Calculations on monoclinic Ti2ZrHfO8 (Pm) with PBE+U (remark: doubtful: it includes the strain energy of another functional's geometry) yield an energy of mixing from ZrTiO4 and HfTiO4 in the P21/m structure of 0.277 meV/atom.